At the r2SCAN+U level, CoMn2SiO4 [Cm] shows a vibrational free energy (50 K) of 66 meV/atom, a vibrational free energy (100 K) of 64 meV/atom, a vibrational free energy (200 K) of 54 meV/atom, a vibrational free energy (298 K) of 35 meV/atom, a vibrational free energy (600 K) of -58 meV/atom and a vibrational free energy (1000 K) of -236 meV/atom.
According to r²SCAN, InPd2Zn [Fm-3m, cubic] has a bulk modulus of 146 GPa.
According to PBEsol+DMFT, MnN (manganese mononitride) [I4/mmm, tetragonal] has a largest lasting moment of a d shell in the paramagnet of 3.265 μB and a largest instantaneous moment of a d shell of 3.521 μB.
According to r²SCAN, IrCo7 [Fm-3m, cubic] has a wavelength (dip in reflectance) of 440 nm and a reflectance (dip in reflectance) of 58 %.